formula; space group; system; method; remark; result; measured
LiRhO2; R3m; -; HSE06+BSE; -; first bright exciton energy EX 2.873 eV; -
Mg2MnO6Sn; #146; -; r2SCAN+U; -; "Mg-projected mean phonon frequency 340 1/cm; Mn-projected mean phonon frequency 337 1/cm; Sn-projected mean phonon frequency 211 1/cm; O-projected mean phonon frequency 465 1/cm"; -
B2 ClTl; -; -; vdW-DF-cx; -; Γ-point TO mode frequency 62.0 1/cm; zone-centre TO phonon 60.4 cm⁻¹ (low temperature)
GdYb3V4O16; C222; -; DFT-r2SCAN; -; "Gd-projected spin moment magnitude from a calculation with spin-orbit coupling 6.84 Bohr magnetons; Yb-projected spin moment magnitude from a calculation with spin-orbit coupling 0.88 Bohr magnetons; spin contribution to the total magnetic moment with SOC 9.72 μB per formula unit"; -
interstitial O at the TiGe2(010)/Ge(001) interface; -; 1.24 x 10^14 cm^-2; DFT-HSE06; "another sort of site lies lower; an idealized interface; the same calculation in r2SCAN failed its lab check"; Schottky barrier height change for electrons relative to the clean interface 0.10 eV; -
Pt2RhSc4Zn(10-11) surface; #166; terminated by half a layer of Zn over Sc; DFT-r2SCAN; -; average surface stress (fxx + fyy)/2 (positive in tension) 0.9 N/m; -
a-N0.5714Si0.4286; -; Fe atom occupying a Si site; DFT-HSE06; "this method missed its lab check in oxides; a learned potential made the glass; only 2 of 6 sites gave a value"; "σ[ε_vert(+1→0) − E_VBM] over sites 0.59 eV; σ[ε_vert(-3→-2) − E_VBM] over sites 0.13 eV"; -
EuGaGe; P63/mmc; -; DFT-r2SCAN; -; E_f -0.7 eV/atom; -
a-Si0.3636N0.1818O0.4545; -; Cl atom occupying an O site, site-averaged, EF at the VBM, chemical potentials referenced to molecular Cl2 and O2; DFT-HSE06; "this method failed its lab check in oxides; a learned potential made the glass; HSE06 spreads holes too much in silica; the carrier often lies away from the defect"; "formation energy of the 0 charge state 5.18 eV; formation energy of the -1 charge state 7.72 eV"; -
C4H7N5O; P-1; -; r2SCAN+rVV10; -; energy spacing of the two uppermost valence bands 0.14 eV; -
Co2In2Si3; #164; -; DFT-r2SCAN; -; "mass per unit volume 6.35 g/cm3; energy above the lowest-energy combination of other phases 59 meV atom⁻¹; cohesive energy Ec 4.29 eV/atom; Fermi-level density of states 0.35 per eV per atom"; -
CaCu3Si2; C2/m; -; DFT-r2SCAN; -; "interband ε2 at 3 eV 9.5; interband ε2 at 5 eV 7.4"; -
C4La4Ni13; #65; -; DFT-r2SCAN; -; "partial DOS of La 5d states at EF per eV and La atom 0.24; partial DOS of La 4f states at EF per eV and La atom 0.031; partial DOS of Ni 3d states at EF per eV and Ni atom 0.51; partial DOS of C 2p states at EF per eV and C atom 0.27"; -
Cl5LiTl2V; #36; -; r2SCAN+U+rVV10; -; "fully spin-polarised energy range at the top of the valence band 1.05 eV; energy separation between the spin-up and spin-down conduction band minima 0.00 eV"; -
BaSb3Zn3; #148; -; r2SCAN+rVV10; -; ⟨ε2^inter⟩ (800–2500 nm) 12; -
C4H2N2O2STl2; P21/c; -; r2SCAN+rVV10; -; "Vzz at the S nucleus 19.2 ×10²¹ V/m²; S quadrupolar asymmetry parameter ηQ 0.30; abs(CQ) for S 32.2 MHz; highest ν_NQR(S) 16.3 MHz"; -
MgZn7O8; P3m1; (10-10) surface, ending in Zn2O2 over Zn2O2 and MgZnO2, from the bulk band edges; DFT-HSE06; -; conduction band minimum below the vacuum level 4.2 eV; -
Ba3Ru2Sn7; Cmmm; -; DFT-r2SCAN; -; "400–700 nm absorption cross section per volume of a sphere in water in the small-particle limit 19 μm²/μm³; 700–1350 nm absorption cross section per volume of a sphere in water in the small-particle limit 6.2 μm²/μm³"; -
Ca2GeP4Sn; #82; -; DFT (LDA); -; E_f -0.5 eV/atom; -
AgRuY3; #12; -; DFT-r2SCAN; -; "Vzz at the Ru nucleus 13.6 ×10²¹ V/m²; Ru quadrupolar asymmetry parameter ηQ 0.71; abs(CQ) for Ru 151 MHz; highest ν_NQR(Ru) 41.9 MHz; Vzz at the Ag nucleus 4.85 ×10²¹ V/m²; Ag quadrupolar asymmetry parameter ηQ 0.43"; -
C15H10CsNO4; P21; -; r2SCAN+rVV10; -; bulk modulus 16 GPa; -
orthorhombic AsCsH2O4; -; -; DFT-r2SCAN; -; "frequency of the most intense Raman mode 824 1/cm; Raman peak area percent (strongest line) 25; Raman scattering efficiency S of the strongest mode 82 ×10⁻⁹ per cm per sr; total Raman efficiency S_tot 330 ×10⁻⁹ per cm per sr; directionally averaged high-frequency permittivity 2.41"; -
H6O12P3Sc; #161; -; DFT-r2SCAN; without LO-TO splitting; highest Γ-point phonon frequency 3495 1/cm; -
C12H12Br2CdN2O2; P-1; O vacancy, in equilibrium with the phases into which the crystal would decompose; r2SCAN+rVV10 with HSE06 band edges; -; energy of defect formation with the Fermi level at the gap centre 0.23 eV; -